Simulation summary

r2SCAN run on NiTi6N7 (P21/m) finished: bulk modulus = 260 GPa
r2SCAN run on β-Co2As2O7 (C2/m), at 10 GPa finished: lowest optical phonon at the zone centre (negative if imaginary) = -260.1 cm⁻¹
r2SCAN run on Ba2ZnIn3Ga4 (P-4m2) finished: unscreened plasma energy of free electrons = 4.09 eV, least unscreened plasma energy over polarisations = 2.97 eV, lowest plasmon = 11.23 eV, plasmonic quality −ε1/ε2 at 633 nm = 0.04, sunlight absorbed by an opaque piece = 39 %, daylight through a 10 nm film = 18 %
HSE06 run on lanthanum disilicate (La2Si2O7) (C2/m), oxygen monovacancy, crystallographic site 2c, frac. coords. [0, 0, 0.5] (remark: further charges may be stable) finished: transition level above valence band (+2/0) = 4.37 eV, transition level below conduction band (+2/0) = 1.85 eV
r2SCAN run on Li4Cu2O (P4/nmm), (111) face (remark: perhaps lowered by a distortion) finished: surface energy = 0.6 J/m²
r2SCAN run on SrBiRhO6 (P-31c) finished: Neel temperature = 166 K, mean field temperature = 351 K, Curie Weiss temperature = 351 K, magnon bandwidth = 143 meV
r2SCAN run on La2GeN (Cmcm) finished: wavelength (dip in reflectance) = 440 nm, reflectance (dip in reflectance) = 35 %
r2SCAN run on Li4GaOsO6 (C2) finished: energy above hull = 11 meV/atom, cohesive energy = 4.79 eV/atom, density = 5.94 g/cm³, formation energy with spin-orbit coupling = -1.934 eV/atom
HSE06 run on LiThAlSi2 (I-4m2) finished: calculated band gap = 0.0 eV
HISS run on Ga4Al3P4As3 (R3m) finished: calculated widest gap near the Fermi level = 2.214 eV, calculated gap between filled and empty levels = 2.214 eV
r2SCAN+rVV10 with HSE06 band edges run on kermesite (antimony oxysulfide), vanadium on the antimony site, 2i site at (0.04, 0.67, 0.13), under the growth conditions most favorable for the defect (remark: further charges may be stable) finished: formation energy with Fermi level at valence band top (charge 0) = 2.13 eV
r2SCAN+rVV10 run on NbMoSe5 (P21/m) finished: field gradient Vzz (Nb) = -3.30 ×10²¹ V/m², field gradient's asymmetry (Nb) = 0.59, quadrupole coupling size (Nb) = 25.5 MHz, highest NQR line (Nb) = 4.13 MHz, field gradient Vzz (Mo) = -5.17 ×10²¹ V/m², field gradient's asymmetry (Mo) = 0.40